Computed values

Calculations on the HfNI/phosphorene vdW heterojunction with HSE06 with r2SCAN's spin-orbit shift yield a calculated band gap of phosphorene of 1.554 eV and a calculated band gap of HfNI of 1.367 eV. Calculations on WSi2N4 on Mo0.75W0.25Se2 with HSE06 with r2SCAN's spin-orbit shift yield a calculated band gap of Mo0.75W0.25Se2 of 1.78 eV and a calculated band gap of WSi2N4 of 2.73 eV.